Simulation summary

SrIn2SnO6 [R-3]
functional: MACE-MPA-0 (machine-learned potential)
unit-cell volume (hexagonal axes): 483.9 Å³
number of formula units Z: 3
volume per atom: 16.13 Å³

Mn5Sn6 [Immm]
functional: r2SCAN meta-GGA
remark: not the ground state; doubtful: it relaxed to a cell whose proportions differ from the given one's by over 8%
unit-cell volume: 467.8 Å³
number of atoms in the cell: 22

La4GaSnGe4 [P4/m]
functional: PET-OMat-S (machine-learned potential)
unit-cell volume (10 atoms): 260.4 Å³

Ba2AgP [R3m]
functional: r2SCAN+rVV10
unit-cell volume (hexagonal axes, 12 atoms): 450.6 Å³

AgCu2Al3 [Fmm2]
functional: DFT (PBEsol)
unit-cell volume: 352.1 Å³
number of formula units Z: 4
volume per atom: 14.67 Å³

BaCaCd2Bi4 [Imma]
functional: r2SCAN meta-GGA
unit-cell volume: 1034 Å³
number of formula units Z: 4

ZrTaSi [I4/mmm]
functional: r2SCAN+D3(BJ)-ATM
unit-cell volume (12 atoms): 215.7 Å³

LaPdZn2Si [I4mm]
functional: r2SCAN meta-GGA
unit-cell volume (Z = 2): 190.0 Å³

perovskite YGaO3 [Pnma]
functional: DFT (PBEsol)
unit-cell volume: 218.8 Å³
number of atoms in the cell: 20

NiTa2Se6 [C2/m]
functional: r2SCAN+rVV10
unit-cell volume: 393.2 Å³
number of formula units Z: 2
volume per atom: 21.85 Å³

Pb8MnZr7O24 [Pm-3m]
functional: r2SCANh
unit-cell volume (40 atoms): 559.2 Å³

Hf2N2S [P-3m1]
functional: DFT (PBEsol)
unit-cell volume (5 atoms): 69.38 Å³
volume per atom: 13.88 Å³

LiSr2Mg3 [P63/mmc]
functional: r2SCAN meta-GGA
unit-cell volume (Z = 2): 378.6 Å³
volume per atom: 31.55 Å³

Gd6PdGa2 [Immm]
functional: r2SCAN meta-GGA
unit-cell volume (36 atoms): 979.2 Å³

In4Hf2SnO12 [P1]
functional: DFT (PBEsol)
unit-cell volume: 232.2 Å³
number of atoms in the cell: 19

Ag2Se3 [Immm]
functional: AM05
unit-cell volume (10 atoms): 222.1 Å³